HSE06 hybrid DFT predicts that NbTi2NiN5 [Cm, no. 8] has a magnetic moment per formula unit of 0.00 μB.

r²SCAN+rVV10 predicts that TaSeS [R3m] (remark: the magnetic order is undecided) has a magnetic moment of 0.71 μB per formula unit.

r2SCAN meta-GGA predicts that PbCuLa [P6_3mc, no. 186] has a magnetic moment per formula unit of 0.00 μB.

HSE06 hybrid DFT gives CdO [P63/mmc] a total magnetic moment of 0.00 μB/formula unit.

r2SCAN meta-GGA predicts that GaNi14Ta [P4/mmm, no. 123] has a magnetic moment of 6.53 μB/formula unit.

r²SCAN+rVV10 predicts that MoHg3Na2K2S8 [P2, no. 3] has a total spin moment of 0.00 μB per formula unit.

r2SCAN meta-GGA gives NbTa2UC4 [R-3m, no. 166] (remark: the magnetic order is undecided) a total magnetic moment per formula unit of 1.32 μB.

DFT-LDA predicts that MnO [C2/m] (remark: other calculations of this phase find no net moment) has a total spin moment of 3.08 μB per formula unit.

r²SCAN+rVV10 gives ZrAsBr [Pmmn, no. 59] a total spin moment of 0.00 μB/formula unit.

r2SCAN meta-GGA gives Fe5AgPt3Ni [Pmm2] (remark: another spin order may be lower) a total magnetic moment per formula unit of 17.04 μB.

r²SCAN+rVV10 predicts that CoNbSe2 [P-4m2, no. 115] (remark: another spin order may be lower) has a magnetic moment of 0.61 μB/formula unit.

r2SCAN meta-GGA predicts that MnV7O12 [R-3, no. 148] (remark: another spin order may be lower) has a total magnetic moment of 18.0 μB/formula unit.

r2SCAN meta-GGA predicts that HfMoO10P2 [P4/n, no. 85] has a total magnetic moment per formula unit of 0.00 μB.

r²SCAN+U predicts that O3-sodium chromite has a magnetic moment of 0.00 μB/formula unit.

DFT (PBE) predicts that C15 Fe2Zr has a total spin moment per formula unit of 3.07 μB.

TASK gives Co4Rh [I4/m, no. 87] a magnetic moment per formula unit of 8.50 μB.